Simulation summary

At the GGA-PBEsol level, PrRuSi (space group P4/nmm) shows a unit cell volume (Z = 2) of 116.5 Å³ and a volume per atom of 19.42 Å³. According to GGA-PBEsol, Nb3Zr3C4 (space group P3m1) has a unit cell volume (10 atoms) of 141.8 Å³. According to GGA-PBEsol, MnPtNi6 (space group Pmm2) has a unit cell volume (8 atoms) of 90.38 Å³. At the PET-MAD-S 1.6+D3(BJ) (machine-learned potential) level, Sb2Te3 (space group Pnma) shows a unit cell volume (Z = 4) of 670.6 Å³. At the optB88-vdW level, Lu (lutetium) (space group P63/mmc) shows a unit cell volume of 56.15 Å³ and a number of atoms in the cell of 2. At the r²SCAN level, Hf2Hg (space group I4/mmm) shows a unit cell volume of 129.1 Å³ and a number of formula units Z of 2. According to r²SCAN, Sr2Ag3 (space group Immm) has a unit cell volume (Z = 2) of 274.7 Å³ and a volume per atom of 27.47 Å³. At the GGA-PBE level, WTa2 (space group Fd-3m) shows a unit cell volume of 434.4 Å³ and a number of formula units Z of 8. According to SevenNet-l3i5 (machine-learned potential), CoSi (cobalt monosilicide) (space group F-43m) has a unit cell volume (Z = 4) of 132.9 Å³. According to r²SCAN+rVV10, LaHBr2 (space group P63/mmc) has a unit cell volume of 202.8 Å³, a number of formula units Z of 2 and a volume per atom of 25.35 Å³. At the SevenNet-0 (machine-learned potential) level, full-Heusler Fe2CrSi shows a unit cell volume of 173.2 Å³ and a number of atoms in the cell of 16. At the r²SCAN level, LiAlH4 (space group I-4) shows a unit cell volume (Z = 2) of 184.7 Å³. At the PET-OMat-S (machine-learned potential) level, bct tin (space group I4/mmm) shows a unit cell volume of 55.55 Å³ and a number of atoms in the cell of 2. At the MACE-MPA-0 (machine-learned potential) level, NbTaAg2O6 (space group R3) shows a unit cell volume (hexagonal axes) of 380.4 Å³ and a number of formula units Z of 3. According to MS2, hexagonal Laves phase zirconium dialuminide has a unit cell volume of 209.9 Å³ and a number of atoms in the cell of 12. According to r²SCAN+rVV10, ZrAg2Br6 (space group C2/m) has a unit cell volume (Z = 2) of 534.8 Å³. At the r²SCAN+rVV10 level, W3Nb (space group P4/mmm) shows a unit cell volume (Z = 1) of 65.23 Å³. According to HSE06, Ag24As7O32P (space group R3) has a unit cell volume (hexagonal axes) of 2832 Å³, a number of atoms in the cell of 192 and a volume per atom of 14.75 Å³. At the GGA-PBE level, ZnCd3Se4 (space group P-43m) shows a unit cell volume of 225.7 Å³, a number of formula units Z of 1 and a volume per atom of 28.21 Å³. At the HSE06 level, PbV5 (space group Cmmm) shows a unit cell volume (12 atoms) of 175.4 Å³. According to GGA-PBEsol, MgTe (space group Cmc21) (remark: doubtful) has a unit cell volume of 267.3 Å³, a number of formula units Z of 4 and a volume per atom of 33.42 Å³. According to r²SCAN, Zr2Ni3Al5 (space group Cmc21) has a unit cell volume of 603.2 Å³ and a number of formula units Z of 4. According to r²SCAN+U, FeCo2F8 (space group Fmm2) has a unit cell volume (Z = 4) of 480.5 Å³ and a volume per atom of 10.92 Å³. At the r²SCAN level, Nd2O2Te (neodymium oxytelluride) (space group I4/mmm) shows a unit cell volume of 213.6 Å³, a number of formula units Z of 2 and a volume per atom of 21.36 Å³. According to r²SCAN+SOC, AuPdPtZr (space group Pmmm) has a unit cell volume of 67.75 Å³ and a number of atoms in the cell of 4. According to SevenNet-l3i5 (machine-learned potential), L12 PdNi3 (space group Pm-3m) has a unit cell volume of 48.56 Å³, a number of formula units Z of 1 and a volume per atom of 12.14 Å³. At the r²SCAN level, Pb2GaAu2 (space group Cmc21) shows a unit cell volume (Z = 4) of 516.1 Å³. According to GGA-PBEsol, Ga2PSb (space group R3m) has a unit cell volume (hexagonal axes, 12 atoms) of 290.3 Å³ and a volume per atom of 24.19 Å³. At the r²SCAN level, LiSr3SbO6 (space group R-3c) shows a unit cell volume (hexagonal axes, 66 atoms) of 929.3 Å³. According to PET-MAD-S 1.6 (machine-learned potential), Ba3Ag2Au2In2 (space group Cm) has a unit cell volume (18 atoms) of 535.2 Å³. At the GGA-PBEsol level, MoZrHfN3 (space group P-6m2) shows a unit cell volume (12 atoms) of 131.4 Å³ and a volume per atom of 10.95 Å³. At the r²SCAN level, Au2Pt (space group I4/mmm) shows a unit cell volume (6 atoms) of 100.2 Å³.